DFT (PBEsol) predicts that strontium cyanamide (SrCN2) [C2/m, #12] has a unit cell volume of 135.4 Å³ and a number of formula units Z of 2.